Calculated properties

Q: What does HSE06 give for trigonal magnesium hexafluorotitanate (MgTiF$_{6}$) [P$\bar{3}$1c, trigonal] (-3% uniaxial strain along [0001])?
A: The lattice parameter a is 5.058 Å, the unit-cell edge length c is 8.925 Å, the density is 3.127 g/cm3, the mean nearest-neighbour distance is 1.883 Å, the minimum distance from Mg to its nearest neighbors is 1.990 Å and the longest Mg bond length in the first coordination shell is 1.990 Å.

Q: What does r2SCAN give for tetragonal Be$_{3}$Te$_{4}$Zn [I$\bar{4}$2m, tetragonal]?
A: The V/N is 24.0 Å3/atom.

Task: estimate the r2SCAN result for orthorhombic OSc$_{4}$Y [Cmcm, orthorhombic].
Answer: color coordinate L* 76, CIE 1976 a* coordinate 3, CIE b* 2 and chroma C* 4

Task: estimate the r2SCAN+rVV10 result for monoclinic Br$_{9}$NpSe [P2$_{1}$/m, monoclinic].
Answer: on-site magnetic moment m_Np 2.34 Bohr magnetons

Q: What does r2SCAN give for tetragonal CaMg$_{2}$NSb [P4/mmm, tetragonal] (at 300 K)?
A: The cutoff frequency for 50% of the phonon heat transport is 88 cm-1 and the cutoff frequency for 90% of the phonon heat transport is 257 cm-1.

Task: estimate the r2SCAN result for rhombohedral Ag$_{6}$Pd$_{12}$Tl [R$\bar{3}$, rhombohedral].
Answer: density 11.68 g/cm3, energy above the convex hull of competing phases 7 meV atom⁻¹, energy of cohesion 3.70 eV atom⁻¹ and density of states at the Fermi level 0.61 per eV per atom

Q: What does r2SCAN shifted to the HSE06 gap give for LiAm3TaO6 [R-3c]?
A: The theoretical excess of the optical onset over the energy gap is 0.08 eV, the photon energy at which the direct absorption coefficient reaches 10 μm⁻¹ is 1.65 eV, the direct optical absorption coefficient α at λ = 589 nm is 36 per μm and the ideal PCE at 0.5 μm absorber thickness (direct transitions only) is 30.1 %.

Task: estimate the HSE06 result for TaSn [P213].
Answer: theoretical E$_{g}$ 0.00 eV

Task: estimate the r2SCAN+rVV10 shifted to the HSE06 gap result for rhombohedral H$_{2}$ILa [R$\bar{3}$m, rhombohedral].
Answer: ordinary refractive index at 589 nm 2.43 and refractive index at 589 nm for light polarized along c 2.39

Q: What does r2SCAN+rVV10 give for orthorhombic CuGdSSrTe$_{2}$ [Cmcm, orthorhombic]?
A: The V/N is 26.4 Å3/atom.

Q: What does r2SCAN + SOC give for monoclinic K$_{2}$O$_{12}$P$_{4}$Zn [Cc, monoclinic]?
A: The spin splitting of the valence band is 1 meV and the energy separation of the spin-split conduction bands is 0.00 meV.

Q: What does r2SCAN give for tetragonal As$_{2}$CoPd$_{2}$Rh [P$\bar{4}$m2, tetragonal]?
A: The EFG V$_{zz}$ (As) is -6.71 ×10²¹ V/m², the asymmetry parameter of the electric field gradient at As is 0.04, the absolute value of eQV_zz/h at the arsenic nucleus is 50.4 MHz and the highest NQR transition frequency for As is 25.2 MHz.

Task: estimate the r2SCAN+rVV10 result for a film of orthorhombic Sr$_{2}$Si(100) on cubic Ge(111).
Answer: W$_{sep}$ 1.37 J/m², minimum distance across the interface d$_{min}$ 2.66 Å and interface dipole -2.72 eV

Task: estimate the r2SCAN result for C40 TaSi2 [P6422].
Answer: lowest zone-center optical phonon frequency (negative if imaginary) 111.8 cm-1

Q: What does r2SCAN+rVV10 give for Cs2CoNbS4 [P-1]?
A: The valence-band effective DOS at 300 K is 2.2e+20 cm^-3, the ΔE to next VB (same spin) is 0.01 eV and the absolute energy difference between the majority- and minority-spin VBMs is 0.76 eV.

Q: What does r2SCAN+rVV10 give for beta-copper(I) tetrachloroaluminate?
A: The energy offset between the first and second valence bands is 0.00 eV.

Task: estimate the PBEsol result for monoclinic Fe$_{2}$O$_{7}$Sb$_{2}$ [C2/m, monoclinic] (remark: not the ground state).
Answer: V/N 13.8 Å3/atom

Task: estimate the r2SCAN+rVV10 result for a random alloy of Ge0.75Ag0.25S [Pnma] (remark: The cell didn't keep the structure that is given, since its atoms moved up to 1.5 Å from their sites and it was strained by 4%, so its values are those of a distorted form).
Answer: alloy formation energy relative to the end members 16.8 meV atom⁻¹, regular-solution coefficient of the mixing energy 0.179 eV per shared site, density 4.34 g/cm3 and departure of the cell volume from Vegard's law (positive if larger) 7.3 %

Task: estimate the r2SCAN+rVV10 result for monoclinic Se$_{6}$Sn$_{2}$Ti [C2/m, monoclinic] (-2% biaxial strain in the (001) plane).
Answer: lowest zone-center optical phonon frequency (negative if imaginary) -102.6 cm-1

Task: estimate the GW (G0W0 from r2SCAN) result for tetragonal NbO$_{5}$V [P4/nmm, tetragonal] (-1% uniaxial strain along [001]).
Answer: theoretical E$_{g}$ 3.19 eV

Q: What does r2SCAN give for tetragonal Ir$_{3}$NiSi$_{4}$Zr$_{2}$ [P$\bar{4}$m2, tetragonal]?
A: The optical reflectivity R at 450 nm is 50 %, the optical reflectivity R at 550 nm is 46 %, the optical reflectivity R at 633 nm is 52 % and the optical reflectivity R at 650 nm is 54 %.

Task: estimate the r2SCAN result for the (0001) surface of TiSi2N4 [P-3m1].
Answer: VBM depth below vacuum 6.19 eV

Q: What does r2SCAN give for orthorhombic Ag$_{2}$AsBS$_{4}$ [Pmn2$_{1}$, orthorhombic]?
A: The EFG V$_{zz}$ (As) is -13.9 ×10²¹ V/m², the asymmetry parameter of the electric field gradient at As is 0.19, the absolute value of eQV_zz/h at the arsenic nucleus is 105 MHz and the highest NQR transition frequency for As is 52.8 MHz.

Q: What does r2SCAN+rVV10 with HSE06 band edges give for full-Heusler Co$_{2}$MnAl(100) deposited on tetragonal Ba$_{2}$ZrO$_{4}$(001) (remark: this method failed a lab check: a barrier's change between two metals on one substrate)?
A: The Schottky barrier height for electrons is 1.06 eV and the Schottky barrier height for holes is 3.55 eV.